Simulation summary

amorphous Ca0.8Ge0.2O1.2/SiGe heterojunction by dielectric-dependent PBE0 (remark: a learned potential made the glass; this method failed its lab check) → computed energy gap of the insulator 5.321 eV